crystal & symmetry & case & measured & functional & remark & result \\
\hline
Ge₃Ni₄Si & P2₁/m & palladium dissolved at low concentration & - & r2SCAN meta-GGA & it replaces Ni; with a chemical potential of -0.53 eV for the replaced atom & solution energy relative to the elemental solute -0.55 eV \\
Pb₂PtS₂Se & C2/c & - & - & AM05 & - & average DOS within approximately ±0.4 eV of the Fermi level 0.335 states/eV per atom \\
B₄Mn₃ & Immm & - & formation enthalpy -236.4 kJ/mol (orthorhombic, 298 K) & revPBE & - & enthalpy of formation -0.4 eV per atom \\
Ca₆S₂SeTe₃ & C2 & - & - & PET-MAD-S 1.6 (machine-learned potential) & - & V/N 28 Å³ per atom \\
CaO₆V₄ & Cmcm & - & - & r2SCAN meta-GGA & - & net spin moment 0.0 Bohr magnetons per atom \\
BaCa6V4O17 & R-3m & - & - & r2SCAN meta-GGA & - & ΔE_hull 0.0 meV atom⁻¹; cohesive energy per atom 6.04 eV per atom; volumetric mass density 3.58 g/cc \\
dizirconium carbide & P4₂/mnm & - & - & r2SCAN meta-GGA & - & optical absorption per unit volume of a small spherical particle in water between 400 and 700 nm 15 μm²/μm³; optical absorption per unit volume of a small spherical particle in water between 700 and 1350 nm 8.9 μm²/μm³ \\
CaPdY₂ & Cmcm & - & - & r2SCAN meta-GGA & - & closest Y–Pd contact distance 2.89 Å; closest Ca–Pd contact distance 3.09 Å \\
Ca3LaZn4 & P4/mmm & - & - & r2SCAN meta-GGA & - & Ca-3d N(E_F) per eV per Ca atom 0.42; La-5d N(E_F) per eV per La atom 0.96; La-4f N(E_F) per eV per La atom 0.10; Zn-3d N(E_F) per eV per Zn atom 0.006 \\
KMoO₈S₂ & P3̄ & - & - & r2SCAN+SOC & - & magnetization due to electron spin 0.21 T \\
AgPRb₂S₄ & P1̄ & negative charge carriers (e⁻) & - & r2SCAN+SOC & - & thermopower S with 1e+18 carriers/cm³ at 300 K -581 uV/K; thermopower S with 1e+19 carriers/cm³ at 300 K -384 uV/K; thermopower S with 1e+20 carriers/cm³ at 300 K -198 uV/K; thermopower S with 1e+21 carriers/cm³ at 300 K -49 uV/K \\
FeO₂₄P₆W₃ & P1 & - & - & r2SCAN+U & - & bulk modulus B 60 GPa \\